Computed values

## BaMgZnV2O8 in Iba2
DFT (r2SCAN) results
bulk over shear modulus: 1.97
longitudinal sound speed: 5.87 km/s
transverse sound speed: 3.23 km/s
mean sound speed: 3.60 km/s
Debye temperature: 461 K
minimum lattice thermal conductivity: 1.3 W/(m K)

## OBr₂ in I4₁/amd, no. 141
rVV10 results
volume: 22.8 Å³/atom

## Ti3Pd4Zn2 in C2/m
DFT (r2SCAN) results
mean Bader basin volume (Ti): 10.0 Å³
mean Bader basin volume (Pd): 19.2 Å³
mean Bader basin volume (Zn): 14.5 Å³

## scheelite hafnium germanate, uniaxial [100] strain of +2.4%, laterally clamped
DFT (r2SCAN) results
mean distance to the nearest neighbour: 1.843 Å
shortest distance from Ge to its first shell of neighbours: 1.781 Å
longest distance from Ge to its first shell of neighbours: 1.785 Å

## CdZnSb2 in P21/c
AMSET without the carriers' screening of phonons (r²SCAN's bands fitted to HSE06's, with spin-orbit coupling) results
mobility of holes at 600 K by AMSET: 190 cm²/(V s)
peak power factor with holes at 600 K by AMSET: 31.5 μW/(cm K²)
Seebeck coefficient with 10¹⁹ holes per cm³ at 600 K by AMSET: 278 μV/K
peak figure of merit with holes at 600 K for an assumed lattice: 0.99
mobility of holes at 600 K by AMSET along the second-best axis: 165 cm²/(V s)
rate at which polar phonons scatter holes in the pure crystal at 600 K: 32.6 per ps

## Sc₃CoIn(101̄0) surface in P6₃/mmc, no. 194, 17.7 Å thick layer
r²SCAN+rVV10 results
work function: 3.46 eV

## Mg₂Ni₂Ga in Immm, no. 71
DFT (r2SCAN) results
colour CIELAB (L*): 80
colour CIELAB (a*): -1
colour CIELAB (b*): 6
colour CIELAB (C*): 6

## La2YTa2SbO12 in C2/c
HSEsol results
electronic permittivity: 4.07
lowest optical vibration at Γ: 84 cm⁻¹
highest vibration at Γ, with the longitudinal shift: 838 cm⁻¹
static birefringence: 1.31
lowest polar vibration: 111 cm⁻¹

## Eu₈(CN)(CN₂)₃I₉ in P3m1, no. 156
r²SCAN+rVV10 results
mean electron effective mass: 2.00 m_e

## ScSb₃Se₆ in P1, no. 1, neutral Se-on-Sb antisite defect (site 2 of 3), simulation box of 30 atoms
HSE06+D3(BJ) results
calculated widest gap near the Fermi level: 0.286 eV
calculated gap between filled and empty levels: 0.000 eV

## SrLaAl3O7 in Cmm2
DFT (r2SCAN) results
density: 4.28 g/cm³
energy above competing phases: 1 meV/atom
cohesive energy: 6.48 eV/atom

## Ga5N3Sb2 in R3m
DFT (PBEsol) results
volume: 16.4 Å³/atom

## Ca₂ScPd₄Sn₃ in P4̄m2, no. 115
DFT (r2SCAN) results
interband ε2 (3 eV): 7.4
interband ε2 (5 eV): 6.5

## In₂Se₂S in C2/m, no. 12
r²SCAN+rVV10 and r²SCAN results
strongest Raman line: 82 cm-1
strongest Raman line percent of area: 29
strongest Raman line efficiency: 3200 ×10⁻⁹ per cm per sr
total Raman efficiency: 11000 ×10⁻⁹ per cm per sr
mean electronic permittivity: 6.89

## AlGa₃P₂Sb₂ in C2, no. 5, under biaxial strain of -3% in the (100) plane
DFT (r2SCAN) results
volume: 23.4 Å³/atom

## Mn₂RhSe₄ in Cm, no. 8, evaluated at temperature T = 600 K
DFT (r2SCAN) results
remark: metallic, and in good metals electrons carry most of the heat; the lattice part leaves out scattering by electrons, so may be too high
lattice thermal conductivity within one 100 nm grain (a): 0.71 W/(m K)
lattice thermal conductivity within one 100 nm grain (b): 1.2 W/(m K)
lattice thermal conductivity within one 100 nm grain (c): 0.78 W/(m K)